First-principles data

Compound & Space group & Functional & Polarization extinction ratio (PER) of the wire grid at 365 nm [dB] & WGP transmittance at 365 nm [%] \\
\hline
tetragonal MoO(PO4) & P4/n & Meep, on r2SCAN+rVV10 with the gap of HSE06 & 2.3 & 88 \\
Fe6CoGe & R-3m & Meep, on r2SCAN & 32.0 & 66 \\